{"compound": "C15 Laves phase CeIr2", "method": "revTPSS", "magnetic moment [μB per formula unit]": 0.00}
{"compound": "AlRuO3", "space_group": "Pm-3m", "method": "DFT-HSE06", "remark": "not the ground state; doubtful", "net moment [μB/formula unit]": 5.0}
{"compound": "CaMnCo10", "space_group": "P6/mmm, No. 191", "method": "rev-vdW-DF2", "remark": "another spin order may be lower", "total spin moment per formula unit [μB]": 19.81}
{"compound": "CoAlGe", "space_group": "P4/nmm", "method": "WC", "net magnetic moment [μB/formula unit]": 0.34}